PBEsol+DMFT gives C1 N3 Ti4 [Amm2, orthorhombic] an electronic heat capacity coefficient γ of 24.080 mJ/(mol K²).
PBEsol+DMFT predicts that B2 NiAl [Pm-3m, cubic] (+6.75% shear deformation between [001] and [110]) has an electronic heat capacity coefficient γ of 1.982 mJ/(mol K²).
PBEsol+DMFT predicts that Al1 Mn1 Ni1 W1 [F-43m, cubic] has an electronic heat capacity coefficient γ of 14.736 mJ/(mol K²).
PBEsol+DMFT gives Fe5Al4Si [P4/mmm] (+1.5% biaxial strain in the (110) plane) an electronic heat capacity coefficient γ of 48.73 mJ/(mol K²).
PBEsol+DMFT predicts that corundum-type V2O3 has an electronic heat capacity coefficient γ of 77.25 mJ/(mol K²).
PBEsol+DMFT gives Pd3 Sn1 [R-3m, rhombohedral] an electronic heat capacity coefficient γ of 1.524 mJ/(mol K²).
PBEsol+DMFT predicts that Ag1 Pd2 Zr1 (110) [P4/mmm, tetragonal] (slab thickness = 4.8 Å) has an electronic heat capacity coefficient γ of 4.568 mJ/(mol K²).
PBEsol+DMFT gives C6 Cr3 Ti2 W1 [C2/m, monoclinic] an electronic heat capacity coefficient γ of 46.45 mJ/(mol K²).
PBEsol+DMFT predicts that fcc V has an electronic heat capacity coefficient γ of 5.370 mJ/(mol K²). When V (Im-3m) is measured, the Sommerfeld coefficient is 9.26 mJ/(mol K²) (low-temperature calorimetry).
PBEsol+DMFT predicts that LuTiAl6 [P-6m2] has an electronic heat capacity coefficient γ of 12.064 mJ/(mol K²).
PBEsol+DMFT gives ordered Hf0.5Ti0.5ZrO [P1, triclinic] (under 6 GPa) an electronic heat capacity coefficient γ of 2.346 mJ/(mol K²).
PBEsol+DMFT gives Fe4 Mg1 Ti1 [F-43m, cubic] (uniaxial [111] strain of +1%, laterally clamped) an electronic heat capacity coefficient γ of 68.10 mJ/(mol K²).